DFT results

compound  symmetry  method  total magnetic moment per atom [μB per atom]
Cl6PdU  C2/m, #12  r2SCAN+rVV10  0.0
Sr2YFe2GaO7  Cc  r2SCAN+U  0.0